Calculated properties

Tb3W2B10 [P6/mmm, #191] by DFT (PBE) (remark: 4f moments left out) -> total spin moment 0.00 μB per formula unit
HfMo2O5 [P-1, #2] by r2SCAN meta-GGA -> total spin moment 0.00 μB per formula unit